MnPt3Zn (C2/c)
functional: DFT-r2SCAN
calculated band gap including spin-orbit coupling: 0.00 eV

GaGeTe glass (atomic ratio Ga:Ge:Te = 8:14:78)
functional: r²SCAN+rVV10
remark: a learned potential made the glass; its conductivities tend to be high
Cahill-Pohl lower limit to the thermal conductivity at room temperature: 0.24 W/m-K
glass-limit thermal conductivity from Cahill's formula for T ≫ ΘD: 0.24 W/m-K
longitudinal acoustic velocity: 2.23 km s⁻¹
transverse speed of sound: 1.19 km s⁻¹

Li4RuH5 (I4/m)
functional: DFT-PBEsol
bulk modulus K: 52 GPa

brannerite-type cadmium metavanadate, at 300 K
functional: DFT-r2SCAN
lattice contribution to the thermal conductivity: 4.4 W/m-K
kL (no isotope scattering): 4.4 W/m-K
lattice thermal conductivity at a grain size of 100 nm: 3.7 W/m-K
lattice thermal diffusivity: 1.7 mm²/s
constant-volume heat capacity: 2.57 MJ/(m³ K)
heat-capacity-weighted relative anharmonic linewidth (% of phonon frequency): 3.1

Sr3GeO5 (P-43m)
functional: DFT-r2SCAN
remark: signs depend on the cell's orientation
SHG coefficient d14: 3.57 pm/V

NaCeVO5 (C2/c)
functional: r²SCAN shifted to the HSE06 gap
n(589 nm) nearly ⊥ bc: 1.94
real part of the refractive index for E ∥ b at 589 nm: 2.00
refractive index (589 nm, 8° from c): 2.11

Be2SnSiAs4 (I-4), substitutional lithium impurity at the beryllium site, site 2c at 0 0.5 0.25, in the growth that favours it most
functional: r²SCAN with HSE06 band edges
ΔHf (EF = E_VBM + Eg/2): 0.35 eV

Ag2Au3 (P-1)
functional: DFT-r2SCAN
electronic density of states N(EF) with SO coupling: 0.26 per eV per atom

Fr2MoAgCl6 (Fm-3m), on the lattice of Fr2MoAgBr6
functional: DFT-HSE06
frequency of the lowest Γ-point optical mode (negative values denote imaginary frequencies): -42.11 cm⁻¹

RaSnCl5F (Cm)
functional: DFT-PBEsol
modulus of rigidity (Hill average): 8.01 GPa
E_VRH: 21.18 GPa
highest phonon frequency at q = 0 for the cell used in the calculation: 472.6 cm⁻¹
VRH Poisson's ratio: 0.323
longitudinal acoustic velocity (polycrystalline average): 2.686 km s⁻¹
polycrystalline shear wave velocity: 1.375 km s⁻¹

CsBa3(CN2)(N3)F4 (P21212)
functional: r²SCAN+rVV10
net magnetic moment μ: 0.00 μB/atom

SrNi2Sn (P63/mmc)
functional: DFT-r2SCAN
minimum Ni–Sn interatomic distance: 2.53 angstrom
minimum Sr–Ni interatomic distance: 2.96 angstrom